Computed values

[r2SCAN+rVV10] pentahydroborite (CaB2O(OH)6·2H2O): unit cell volume (44 atoms) = 340.1 Å³, volume per atom = 7.730 Å³
[BEEF-vdW] ZnP2 in P63/mmc, #194: unit cell volume (6 atoms) = 99.35 Å³, volume per atom = 16.56 Å³